DFT results

| formula | symmetry | system | functional | remark | result |
|---|---|---|---|---|---|
| LuAlTa2O8 | No. 65 | - | r2SCAN | - | hole effective mass (harmonic mean over directions) 2.934 m₀ |
| CsRbIn2O2 | Cm | - | r2SCAN | - | hole effective mass (harmonic mean over directions) 1.089 m₀ |
| krypton | No. 229 | - | PBEsol+D3(BJ) | doubtful | hole effective mass (harmonic mean over directions) 2.055 m₀ |
| Ag3GeF7 | No. 160 | keeping the Ag3TiF7 lattice | HSE06 | doubtful | hole effective mass (harmonic mean over directions) 3.328 m₀ |
| C26H16O2 | No. 14 | - | r2SCAN+D4 | - | hole effective mass (harmonic mean over directions) 1.971 m₀ |
| BaTiAs2S8 | No. 147 | - | optB88-vdW | - | hole effective mass (harmonic mean over directions) 1.070 m₀ |
| La3YAg4Te8 | P1 | - | PBEsol | - | hole effective mass (harmonic mean over directions) 0.367 m₀; arithmetic mean of the Voigt and Reuss shear moduli 18.45 GPa; VRH-averaged elastic modulus E 48.28 GPa; largest normal-mode wavenumber at the simulation cell's Brillouin-zone center 177.1 cm-1; mixing energy relative to YAgTe2 and LaAgTe2 in the P212121 structure 3.218 meV/atom; νH 0.309 |
| chalcopyrite magnesium silicon nitride | - | - | LAK | - | hole effective mass (harmonic mean over directions) 1.563 m₀ |
| NbSI2 | No. 5 | - | TASK | doubtful | hole effective mass (harmonic mean over directions) 3.306 m₀ |
| SiBr4 | I-43m | at 1 GPa | TASK | - | hole effective mass (harmonic mean over directions) 1.518 m₀ |
| cubic ScPb2TaO6 | No. 225 | pressure: 6 GPa | r2SCAN | - | hole effective mass (harmonic mean over directions) 0.479 m₀ |
| TiSn3O8 | No. 71 | (001) biaxial strain, ε = +2% | PBEsol | - | hole effective mass (harmonic mean over directions) 1.590 m₀; average in-plane stress (tensile positive) 9.515 GPa |
| InGa2Al2As5 | No. 119 | - | PBEsol | - | hole effective mass (harmonic mean over directions) 0.117 m₀; arithmetic mean of the Voigt and Reuss shear moduli 37.38 GPa; VRH-averaged elastic modulus E 94.66 GPa; elastic constant C11 124.8 GPa; elastic constant C12 26.96 GPa |
| BaBiSbO4 | No. 12 | - | rev-vdW-DF2 | - | hole effective mass (harmonic mean over directions) 1.362 m₀; mixing energy relative to BaBi2O4 and BaSb2O4 in the C2/m structure -3.974 meV/atom |
| elpasolite CABB | - | pressure: 4 GPa | r2SCAN | - | hole effective mass (harmonic mean over directions) 0.313 m₀ |
| barium titanium oxide | No. 38 | +3.6% shear, axes [001] and [010] | PBEsol | doubtful | hole effective mass (harmonic mean over directions) 1.196 m₀ |